Y6AgAl3 (P21/m) | r2SCAN meta-GGA | energy above the convex hull 64 meV per atom | atomisation energy per atom 4.14 eV per atom | total DOS at the Fermi energy 0.81 per eV per atom | band-structure Sommerfeld coefficient γ$_{band}$ 19.2 mJ/(mol K²) | density 4.71 g/cm^3
Sr$_3$SnOSe$_4$ (Pca2$_1$, orthorhombic) | PET-MAD, harmonic, on a structure that the potential relaxed and DFT didn't | first phononic band gap edge ratio from a machine-learned interatomic potential (upper/lower, 1 when there is no gap) 1.3 | E$_{ZP}$ (ML potential) 28.1 meV per atom | MLIP vibrational entropy S$_{vib}$ at 298 K 345.6 J/(mol K)
Ba3Ag2Zn2P4 (P-3m1) | r²SCAN+rVV10 | energy above the convex hull 55 meV per atom | atomisation energy per atom 3.60 eV per atom | total DOS at the Fermi energy 0.03 per eV per atom | band-structure Sommerfeld coefficient γ$_{band}$ 0.8 mJ/(mol K²) | density 5.50 g/cm^3
MgHfIrCu (F-43m, cubic) | r2SCAN meta-GGA | energy above the convex hull 59 meV per atom | atomisation energy per atom 5.30 eV per atom | total DOS at the Fermi energy 0.59 per eV per atom | band-structure Sommerfeld coefficient γ$_{band}$ 5.56 mJ/(mol K²) | density 11.91 g/cm^3 | SOC-corrected formation energy -0.520 eV per atom